Simulation summary

When CsRbLa2Th2Ti2O12 (space group P4mm) is calculated with r²SCAN, the volume of the unit cell is 313.2 Å³ and the number of atoms in the cell is 20.
When Mg2Al2O5 (space group Ima2) is calculated with r2SCAN+D3(BJ), the volume of the unit cell (Z = 4) is 343.7 Å³.
We ran r²SCAN on Mg3Hg (space group R32) and found that its volume of the unit cell (hexagonal axes) is 1555 Å³, its number of atoms in the cell is 72 and its volume per atom is 21.60 Å³.
When Fe7Co5Ni2 (space group P2/m) is calculated with PBEsol, the volume of the unit cell (Z = 1) is 153.4 Å³.
When Ta2TiCrO8 (space group Imm2) is calculated with PBE, the volume of the unit cell (24 atoms) is 272.1 Å³.
We ran SevenNet-0 (machine-learned potential) on cubic SrVO3 and found that its volume of the unit cell is 59.63 Å³, its number of formula units Z is 1 and its volume per atom is 11.93 Å³.
We ran r2SCAN+rVV10 on Cs2Sc3MgIr8Al2Ge2 (space group I4/mmm) and found that its volume of the unit cell (Z = 2) is 687.6 Å³.
We ran r²SCAN on NbPd3 (space group P6_3/mmc) and found that its volume of the unit cell (Z = 2) is 122.4 Å³ and its volume per atom is 15.30 Å³.
When W3Mo2S6Se4 (space group Cm) is calculated with rVV10, the volume of the unit cell is 590.4 Å³ and the number of formula units Z is 2.
We ran r²SCAN on YPtSiGe (space group C2/m) and found that its volume of the unit cell is 602.0 Å³ and its number of atoms in the cell is 32.
When BaLa7Bi8 (space group R-3m) is calculated with r2SCAN+rVV10, the volume of the unit cell (hexagonal axes, 48 atoms) is 1792 Å³.
When Ga2SeS (space group P6_3mc) is calculated with PBE+D3(BJ), the volume of the unit cell (8 atoms) is 183.9 Å³ and the volume per atom is 22.99 Å³.